MgFe5 (F-43m, no. 216) by r2SCAN -> 3d-projected electron count per Fe site in the occupied bands 6.8, normalized first moment of the occupied Fe 3d projected density of states about E_F -2.38 eV
Na2Pb3UTe6 (C2/m, no. 12) by r²SCAN+rVV10 -> 6s-projected electron count per Pb site in the occupied bands 2.0, centroid of the occupied Pb 6s PDOS (E_VBM = 0) -7.58 eV, 6p-projected electron count per Pb site in the occupied bands 1.7, 6d-projected electron count per U site in the occupied bands 2.4, 5f-projected electron count per U site in the occupied bands 2.9, centroid of the occupied U 5f PDOS (E_VBM = 0) -0.73 eV